Computed values

| formula | space group | method | result |
|---|---|---|---|
| ZrNiSi | P21/m | r2SCAN meta-GGA | energy above the convex hull 16 meV per atom; cohesive energy per atom 5.92 eV atom⁻¹; total density of states (TDOS) at E$_{F}$ 0.32 per eV per atom; γ$_{bare}$ 2.31 mJ/(mol K²); ρ 6.64 g/cm3 |
| LaIrPdGe$_{2}$ | P4/nmm | r2SCAN meta-GGA | energy above the convex hull 9 meV per atom; cohesive energy per atom 5.46 eV atom⁻¹; total density of states (TDOS) at E$_{F}$ 0.38 per eV per atom; γ$_{bare}$ 4.45 mJ/(mol K²); ρ 10.2 g/cm3; ΔE$_{f}$ with SOC -0.871 eV atom⁻¹ |